DFT results

## Zr2Ti2GeSi (space group P4mm), (100) surface, ending in ZrTiGe over ZrTiSi
DFT-r2SCAN results
vacuum work function: 3.88 eV

## Nb3Rh2Pd (space group P4/mmm)
DFT-r2SCAN results
unscreened plasma energy of the conduction electrons: 6.26 eV
minimum unscreened plasma energy over polarizations: 5.21 eV
lowest plasmon energy: 12.10 eV
localized surface plasmon resonance quality factor −ε_1/ε_2 at 633 nm: 0.18
opaque-surface solar absorptance α_sol: 33 %
visible light transmission (VLT) through a 10 nm film: 15 %

## ZrRuAl3 (space group Pm-3m)
DFT-r2SCAN results
distance between the nearest ruthenium and aluminum atoms: 2.60 angstrom
nearest-neighbour Al–Al distance: 2.66 angstrom
distance between the nearest zirconium and aluminum atoms: 2.87 angstrom

## Ca2Rh3Bi5 (space group Ibam)
r2SCAN+rVV10 results
formation enthalpy: -0.40 eV per atom